DFT results

Formula & Space group & Case & Method & Remark & Result \\
\hline
usovite (Al2MgCaBa2F14) & - & (001) surface, F-terminated, with Mg beneath and, on the other side, F-terminated, with F and BaAlF beneath & r²SCAN & - & mean surface energy 0.79 J/m²; filled surface states above valence top 0.51 eV; empty surface states below conduction bottom 0.63 eV; mean tensile surface stress averaged over directions 0.2 N/m \\
Ag5Cl5F2 & C2/m & - & r²SCAN & - & elastic constant (C46) 4.5 GPa \\
AgAl3 & Pmmm & - & GGA-PBEsol & doubtful: two programs disagree under PBEsol & mean Grüneisen parameter at 300 K 2.307 \\
Ga5PdBa2 & Cmcm & - & r²SCAN & - & states at the Fermi level 0.31 per eV per atom \\
NaO2Cl & C2/c & (100) surface, d_slab = 8.7 Å & r²SCAN & - & surface ionization energy 5.48 eV \\
Cr3KSe3 & P6_3/m & absolute temperature 300 K & r²SCAN & - & median free path (heat carriers) 12 nm; median speed (heat carriers) 1.8 km/s; median lifetime (heat carriers) 6.0 ps \\
Sn5Te7 & C2/m & O in an interstitial position & r2SCAN+rVV10 & - & binding energy of one added O atom 1.22 eV; volume that one added O atom takes up 14.1 Å³; change of the cell's net moment with one O atom added 0.00 μB \\
GaLa4Sb & C2/c & (100) surface, d_slab = 4.1 Å & HSE & - & calculated band gap 0.00 eV \\
arsenopyrite-type iridium pernitride & - & (001) surface, d_slab = 4.6 Å & r²SCAN & - & mean distance to the nearest neighbour 1.535 Å; distance between the film's outermost nuclei 2.810 Å; shortest distance between two atoms 1.287 Å \\
Ni3Rh3Ga & R-3 & - & r²SCAN & - & resistivity times mean free path along worst axis 16.1 ×10⁻¹⁶ Ω m²; spin polarisation of current 40 % \\
SrZn3Ga & I4mm & +1.5% biaxial strain in the (110) plane & PET-OMAD-S (machine-learned potential) & - & energy relative to the unstrained cell 2.250 meV/atom; mean in-plane stress, positive in tension 1.236 GPa \\
Heusler LiAg2Sn & Fm-3m & - & r²SCAN & - & states at the Fermi level 0.23 per eV per atom \\
Pr3Rb3P4S16 & P-1 & vacancy on the S sublattice, lattice site 2i, frac. coords [0.27, 0.08, 0.7] & r2SCAN+rVV10 with HSE06 band edges & further charges may be stable & zero phonon line (electron capture at charge +1) 2.40 eV; relaxation energy (electron capture at charge +1) 1.04 eV; mean phonon energy (electron capture at charge +1) 38 meV; lower bound on the Huang Rhys factor (electron capture at charge +1) 27.2; classical barrier to nonradiative capture (electron capture at charge +1) 0.44 eV; emission peak if radiative (electron capture at charge +1) 1.36 eV \\
TiCa3O5 & P4/nmm & - & r²SCAN & - & density 3.09 g/cm³; energy above competing phases 60 meV/atom; cohesive energy 6.08 eV/atom \\
Sc4MgAg3 & Pmmm & - & r²SCAN & - & unscreened plasma energy of free electrons 3.81 eV; least unscreened plasma energy over polarisations 3.48 eV; lowest plasmon 11.11 eV; plasmonic quality −ε1/ε2 at 633 nm 0.26; sunlight absorbed by an opaque piece 43 %; daylight through a 10 nm film 41 % \\
TiNi on a N-terminated diamond(100) substrate & - & - & r²SCAN & - & interface energy 1.03 J/m² \\